We ran r2SCAN+rVV10 on Au1 Cl4 P1 (P21/c) and found that its electric field gradient (EFG) Vzz at phosphorus nuclei is -10.0 ×10²¹ V/m² and its ηQ(P) is 0.06.

When As2 Ca1 Co1 (P4/nmm) is calculated with DFT (r2SCAN), the electric field gradient (EFG) Vzz at calcium nuclei is -0.96 ×10²¹ V/m², the ηQ(Ca) is 0.31, the magnitude of CQ(Ca) is 0.951 MHz, the max. NQR freq. (Ca) is 0.202 MHz, the electric field gradient (EFG) Vzz at cobalt nuclei is 1.83 ×10²¹ V/m² and the ηQ(Co) is 0.26.

We ran DFT (r2SCAN) on Al1 Cu1 Nb1 (I4mm) and found that its electric field gradient (EFG) Vzz at niobium nuclei is 4.59 ×10²¹ V/m², its ηQ(Nb) is 0.00, its magnitude of CQ(Nb) is 35.5 MHz, its max. NQR freq. (Nb) is 5.92 MHz, its electric field gradient (EFG) Vzz at copper nuclei is -1.35 ×10²¹ V/m² and its ηQ(Cu) is 0.00.

When Am2 N1 O1 (R-3m) is calculated with DFT (r2SCAN), the electric field gradient (EFG) Vzz at oxygen nuclei is 0.01 ×10²¹ V/m², the electric field gradient (EFG) Vzz at nitrogen nuclei is -0.24 ×10²¹ V/m², the ηQ(N) is 0.00, the magnitude of CQ(N) is 0.120 MHz and the max. NQR freq. (N) is 0.090 MHz.

When Ca1 Ge1 H1 Na1 O4 (P21) is calculated with DFT (r2SCAN), the electric field gradient (EFG) Vzz at hydrogen nuclei is 1.90 ×10²¹ V/m², the ηQ(H) is 0.17, the magnitude of CQ(H) is 0.131 MHz and the max. NQR freq. (H) is 0.104 MHz.

We ran DFT (r2SCAN) on Hf2 Sb1 (I4/mmm) and found that its electric field gradient (EFG) Vzz at hafnium nuclei is -6.98 ×10²¹ V/m², its ηQ(Hf) is 0.00, its magnitude of CQ(Hf) is 569 MHz, its max. NQR freq. (Hf) is 122 MHz, its electric field gradient (EFG) Vzz at antimony nuclei is 11.0 ×10²¹ V/m² and its ηQ(Sb) is 0.00.

We ran r2SCAN+U on Ag1 Ni1 O12 P4 (C2/c) and found that its electric field gradient (EFG) Vzz at silver nuclei is -17.8 ×10²¹ V/m², its ηQ(Ag) is 0.00, its electric field gradient (EFG) Vzz at nickel nuclei is 6.27 ×10²¹ V/m², its ηQ(Ni) is 0.14, its magnitude of CQ(Ni) is 24.6 MHz and its max. NQR freq. (Ni) is 12.3 MHz.

We ran r2SCAN+rVV10 on LaYTe2 (R3m) and found that its electric field gradient (EFG) Vzz at lanthanum nuclei is -2.05 ×10²¹ V/m², its ηQ(La) is 0.00, its magnitude of CQ(La) is 10.2 MHz, its max. NQR freq. (La) is 2.19 MHz, its electric field gradient (EFG) Vzz at yttrium nuclei is -1.91 ×10²¹ V/m² and its ηQ(Y) is 0.00.

When Zr2MoNi (P4/mmm) is calculated with DFT (r2SCAN), the electric field gradient (EFG) Vzz at zirconium nuclei is 4.14 ×10²¹ V/m², the ηQ(Zr) is 0.00, the magnitude of CQ(Zr) is 17.6 MHz, the max. NQR freq. (Zr) is 5.29 MHz, the electric field gradient (EFG) Vzz at molybdenum nuclei is 6.50 ×10²¹ V/m² and the ηQ(Mo) is 0.00.

We ran DFT (r2SCAN) on Co1 Cr1 Ni2 (I-4m2) and found that its electric field gradient (EFG) Vzz at chromium nuclei is -0.89 ×10²¹ V/m², its ηQ(Cr) is 0.00, its magnitude of CQ(Cr) is 3.23 MHz, its max. NQR freq. (Cr) is 1.61 MHz, its electric field gradient (EFG) Vzz at cobalt nuclei is -0.87 ×10²¹ V/m² and its ηQ(Co) is 0.00.

We ran DFT (r2SCAN) on Ga1 Mg4 Sn2 (I4/mmm) and found that its electric field gradient (EFG) Vzz at magnesium nuclei is 1.07 ×10²¹ V/m², its ηQ(Mg) is 0.55, its magnitude of CQ(Mg) is 5.15 MHz, its max. NQR freq. (Mg) is 1.47 MHz, its electric field gradient (EFG) Vzz at gallium nuclei is -10.0 ×10²¹ V/m² and its ηQ(Ga) is 0.00.

We ran r2SCAN+rVV10 on Ba3 Sb4 Zn2 (C2/m) and found that its electric field gradient (EFG) Vzz at zinc nuclei is -0.98 ×10²¹ V/m², its ηQ(Zn) is 1, its magnitude of CQ(Zn) is 2.88 MHz and its max. NQR freq. (Zn) is 0.762 MHz.

We ran r2SCAN+U+rVV10 on Br6 Cs2 Li1 Ni1 (P-3m1) and found that its electric field gradient (EFG) Vzz at cesium nuclei is 4.32 ×10²¹ V/m², its ηQ(Cs) is 0.00, its magnitude of CQ(Cs) is 0.358 MHz, its max. NQR freq. (Cs) is 0.077 MHz, its electric field gradient (EFG) Vzz at lithium nuclei is 0.02 ×10²¹ V/m² and its electric field gradient (EFG) Vzz at nickel nuclei is -0.02 ×10²¹ V/m².

We ran DFT (r2SCAN) on FeRhSb4 (P-1) and found that its electric field gradient (EFG) Vzz at iron nuclei is -5.60 ×10²¹ V/m², its ηQ(Fe) is 0.09, its electric field gradient (EFG) Vzz at rhodium nuclei is -3.40 ×10²¹ V/m² and its ηQ(Rh) is 0.97.

We ran r2SCAN+rVV10 on C14H14CdN4S2 (P21/c) and found that its electric field gradient (EFG) Vzz at cadmium nuclei is 8.16 ×10²¹ V/m², its ηQ(Cd) is 0.43, its electric field gradient (EFG) Vzz at sulfur nuclei is 20.8 ×10²¹ V/m², its ηQ(S) is 0.21, its magnitude of CQ(S) is 34.9 MHz and its max. NQR freq. (S) is 17.6 MHz.

When Ag6 Mg1 Sc2 (C2/m) is calculated with DFT (r2SCAN), the electric field gradient (EFG) Vzz at scandium nuclei is 0.67 ×10²¹ V/m², the ηQ(Sc) is 0.81, the magnitude of CQ(Sc) is 3.57 MHz, the max. NQR freq. (Sc) is 0.711 MHz, the electric field gradient (EFG) Vzz at magnesium nuclei is 0.65 ×10²¹ V/m² and the ηQ(Mg) is 0.20.

When Br6 K2 Li1 Ni1 (R-3m) is calculated with r2SCAN+U+rVV10, the electric field gradient (EFG) Vzz at lithium nuclei is 0.02 ×10²¹ V/m².

When Bi1 Ga1 Pd6 (P4/mmm) is calculated with DFT (r2SCAN), the electric field gradient (EFG) Vzz at gallium nuclei is -0.40 ×10²¹ V/m², the ηQ(Ga) is 0.00, the magnitude of CQ(Ga) is 1.67 MHz, the max. NQR freq. (Ga) is 0.833 MHz, the electric field gradient (EFG) Vzz at bismuth nuclei is 6.18 ×10²¹ V/m² and the ηQ(Bi) is 0.00.

We ran DFT (r2SCAN) on Au3 Cu1 Sc2 (P4mm) and found that its electric field gradient (EFG) Vzz at copper nuclei is -2.07 ×10²¹ V/m², its ηQ(Cu) is 0.00, its magnitude of CQ(Cu) is 11.0 MHz and its max. NQR freq. (Cu) is 5.50 MHz.

We ran DFT (r2SCAN) on BaRhF5 (P212121) and found that its electric field gradient (EFG) Vzz at barium nuclei is -3.20 ×10²¹ V/m², its ηQ(Ba) is 0.77, its magnitude of CQ(Ba) is 18.3 MHz, its max. NQR freq. (Ba) is 9.99 MHz, its electric field gradient (EFG) Vzz at rhodium nuclei is -3.40 ×10²¹ V/m² and its ηQ(Rh) is 0.21.

We ran r2SCAN+U on Cu2 Nb1 O24 P6 Ti3 (R3) and found that its electric field gradient (EFG) Vzz at niobium nuclei is -1.65 ×10²¹ V/m², its ηQ(Nb) is 0.00, its magnitude of CQ(Nb) is 12.7 MHz and its max. NQR freq. (Nb) is 2.12 MHz.

When Au3 Li3 Zn2 (Immm) is calculated with DFT (r2SCAN), the electric field gradient (EFG) Vzz at zinc nuclei is -1.51 ×10²¹ V/m², the ηQ(Zn) is 0.82, the magnitude of CQ(Zn) is 4.45 MHz and the max. NQR freq. (Zn) is 1.21 MHz.

We ran DFT (r2SCAN) on Fr3 H1 O8 Se2 (Cm) and found that its electric field gradient (EFG) Vzz at hydrogen nuclei is 1.53 ×10²¹ V/m², its ηQ(H) is 0.30, its magnitude of CQ(H) is 0.106 MHz and its max. NQR freq. (H) is 0.087 MHz.

We ran r2SCAN+rVV10 on Al1 Ba2 Te5 Y1 (Cmc21) and found that its electric field gradient (EFG) Vzz at yttrium nuclei is -1.32 ×10²¹ V/m², its ηQ(Y) is 0.87, its electric field gradient (EFG) Vzz at aluminum nuclei is -1.32 ×10²¹ V/m², its ηQ(Al) is 0.41, its magnitude of CQ(Al) is 4.69 MHz and its max. NQR freq. (Al) is 1.36 MHz.